Computed values

diamond cubic Si [Fd$\bar{3}$m], $\mathrm{F_{i}}$-$\mathrm{Sb_{Si}}$ by HSE06 hybrid DFT (remark: shallow levels aren't counted) -> most positive stable charge state 2 e, lowest stable net charge 0 e
Ta$_3$WCo$_2$ [Fmm2] by EAM (force field) -> compression modulus 196 GPa